According to r2SCAN, LaRhF7 (space group P21/c) has a single-crystal elastic constant C44 of 47.8 GPa, a single-crystal elastic constant C55 of 33.4 GPa, a single-crystal elastic constant C66 of 28.4 GPa, a single-crystal elastic constant C15 of 15.1 GPa, a single-crystal elastic constant C25 of -12.8 GPa and a single-crystal elastic constant C35 of -0.5 GPa.